Computed values

formula & symmetry & system & method & remark & surface energy γ [J/m2] \\
\hline
Mg2CdTe3 & Cmc21 & (110) surface & r2SCAN+rVV10 & - & 0.39 \\
cubic N$_4$Pa$_3$(411) & No. 220 & - & r2SCAN & - & 1.31 \\
rhombohedral AuPd$_2$V(11$\bar{2}$0) & No. 160 & film thickness 8.3 Å & r2SCAN & - & 1.62 \\
tetragonal zircon BiO$_4$V(100) & No. 141 & terminated by O over BiVO$_2$ & r2SCAN & - & 0.37 \\
cubic Ba$_3$O$_{12}$Re$_2$SrTi$_2$(211) & No. 224 & - & r2SCAN & - & 1.47 \\
triclinic N$_{40}$PdSi$_{29}$(001) & No. 1 & - & r2SCAN & may be polar & 2.28 \\
tetragonal BiO$_4$Sc$_4$Si$_2$(001) & No. 139 & - & r2SCAN & - & 0.87 \\
trigonal C$_2$In$_2$NbTi$_3$(10$\bar{1}$1) & No. 156 & - & r2SCAN & - & 2.04 \\
HoRuGa3(210) slab & Pm-3m, no. 221 & - & PBEsol & - & 1.68 \\
orthorhombic Au$_5$Mn(121) & No. 59 & - & r2SCAN & - & 1.13 \\
tetragonal AgGe$_2$PdSr(112) & No. 119 & terminated by Ge over SrPdAg & r2SCAN & - & 0.83 \\
B2 CaPd(100) & - & terminated by a half-occupied layer of Pd over Ca & r2SCAN & - & 1.16 \\